Simulation summary

| formula | symmetry | method | result |
|---|---|---|---|
| cubic BaS(100) on a rhombohedral BaNiF6(10-10) substrate | - | r2SCAN+rVV10 | work per unit area to separate the interface into two free surfaces 1.43 J/m^2; minimum distance across the interface d_min 2.48 angstrom; potential step due to the interface dipole -3.13 eV |
| O11Sn4Sr4 | Pm | DFT (r2SCAN) | cell volume per atom 14.0 A^3/atom |
| CrWZr4 | P4/mmm | hybrid DFT (HSE06) | average DOS within approximately ±0.2 eV of the Fermi level 0.875 states/eV per atom; spin polarization ratio near the Fermi energy 10.51 %; largest atomic spin magnetic moment 3.781 μ_B |
| MgAu3 | I4/mmm | DFT (r2SCAN) | E_form -0.40 eV atom⁻¹ |